Calculated properties

| Formula | Symmetry | System | Functional | Remark | Result |
|---|---|---|---|---|---|
| AlCa8 | I4/mmm | - | r2SCAN | - | interband ε2 (0.5 eV) 96; interband ε2 (0.75 eV) 44; interband ε2 (1 eV) 25; interband ε2 (1.25 eV) 18; interband ε2 (1.5 eV) 15; interband ε2 (2 eV) 6.1 |
| CaSrO2 | I4_1/amd | uniaxial strain ε = +1.5% along [110] | PBEsol | without LO-TO splitting | top optical phonon 350 cm-1 |
| Pd12Sr2Si7 | P-6 | - | r2SCAN | - | mean Bader charge (Sr) 1.36 e; mean Bader charge (Pd) -0.53 e; mean Bader charge (Si) 0.51 e |
| Mg3YN3 | Cmcm | - | the learned potential PET-MAD, at its own relaxed structure and not DFT's | - | volume in a learned potential, at its own relaxed structure 12.60 Å³ per atom; formation energy in a learned potential, at its own relaxed structures -1.042 eV per atom; energy above rivals in a learned potential, at its own relaxed structures 183 meV per atom |
| Ta–amorphous Al2O3 interface | - | - | r²SCAN with HSE06 band edges | a learned potential made the glass; doubtful | hole barrier 4.557 eV |
| TaScSr2O6 | P2_1/c | at T = 600 K | r2SCAN | - | frequency below which heat is carried (50%) 66 cm-1; frequency below which heat is carried (90%) 316 cm-1 |
| FeAgK2F6 | R-3 | - | r²SCAN+U shifted to the HSE06 gap | - | onset of direct absorption at 1 per μm 3.73 eV; calculated onset above band gap 0.19 eV; onset of direct absorption at 10 per μm 3.92 eV; direct absorption at 589 nm 0.00 per μm; efficiency of an ideal solar cell 0.5 μm thick by direct absorption 0.5 % |
| Ca5P4 | Cmce | - | HSE06 | - | calculated band gap 1.3 eV |
| Sb2Te3 | C2/m | point defect H_i, in the growth environment that most promotes this defect | r²SCAN+rVV10 with HSE06 band edges | further charges may be stable | formation energy with Fermi level at valence band top (charge +1) 1.07 eV; formation energy with Fermi level at valence band top (charge -1) 1.90 eV |
| IrNa4O4 | I4/m | - | r2SCAN | - | bulk over shear modulus 1.85; longitudinal sound speed 4.32 km/s; transverse sound speed 2.42 km/s; mean sound speed 2.70 km/s; Debye temperature 340 K; minimum lattice thermal conductivity 0.91 W/(m K) |
| LiCu3MnSe4 | P-43m | neutral Li vacancy, 36-atom cell, from the pure elements | r2SCAN | - | defect formation energy 2.1 eV |
| GaRh2NiSc4 | R-3m | - | r2SCAN | - | electrons per atom (filled shells, Sc 3d) 1.8; band centre from the Fermi level (filled shells, Sc 3d) -2.30 eV; electrons per atom (filled shells, Ni 3d) 8.9; band centre from the Fermi level (filled shells, Ni 3d) -2.01 eV; electrons per atom (filled shells, Rh 4d) 8.4; band centre from the Fermi level (filled shells, Rh 4d) -2.80 eV |
| PtSO4 | C2/c | - | r2SCAN | - | electron mass (along b) 2.3 m_e; electron mass (at 19° from a) 3.2 m_e; electron mass (at 19° from the normal to the ab plane) 7.0 m_e |
| BiSe2 | C2/m | - | r²SCAN+rVV10 | - | bulk over shear modulus 1.93; longitudinal sound speed 2.31 km/s; transverse sound speed 1.28 km/s; mean sound speed 1.42 km/s; Debye temperature 136 K; minimum lattice thermal conductivity 0.28 W/(m K) |
| In2CuNaSe4 | I-4 | - | r²SCAN+rVV10 | - | mean Bader charge (Na) 0.83 e; mean Bader charge (Cu) 0.44 e; mean Bader charge (In) 1.12 e; mean Bader charge (Se) -0.88 e |
| Co3Sc2Si5 | C2/c | - | r2SCAN | - | field gradient Vzz (Sc) -1.02 ×10²¹ V/m²; field gradient's asymmetry (Sc) 0.85; quadrupole coupling size (Sc) 5.45 MHz; highest NQR line (Sc) 1.08 MHz |